- Cu3LaO6 (Imma): r²SCAN density 5.57 g/cm³, energy above competing phases 100 meV/atom, cohesive energy 4.62 eV/atom
- a-Fe-Nb (18 at.% Nb, balance Fe): r²SCAN (remark: a learned potential made the glass) density 7.933 g/cm³, mean coordination 12.605, mean bond length 2.656 Å, formation energy 0.145 eV/atom